First-principles data

| formula | symmetry | functional | distance to the convex hull [meV/atom] | atomization energy per atom [eV/atom] | mass density [g cm⁻³] | E_form (SOC) [eV/atom] |
|---|---|---|---|---|---|---|
| AgUBr6 | P-31m | r²SCAN+rVV10 | 5 | 3.44 | 5.23 | -1.195 |